tetragonal FeMnCaSi2 [#119] | r²SCAN (remark: other calculations of this phase find no net moment) | magnetic moment 3.95 μB/formula unit
hexagonal Al6RbSi2F27 [#187] | r²SCAN | magnetic moment per formula unit 0.00 μB
orthorhombic Bi4La5Te [#71] | r²SCAN+rVV10 | net moment per formula unit 0.00 μB
orthorhombic MnLiGe2O6 [#53] | r²SCAN+U+rVV10 | total spin moment per formula unit 0.00 μB